| compound | space group | experiment | functional | E_form [eV per atom] |
|---|---|---|---|---|
| CeO₄P | P2₁/c | formation enthalpy -1942.6 kJ/mol (monazite, 298 K) | revPBE+D3 | -2.87 |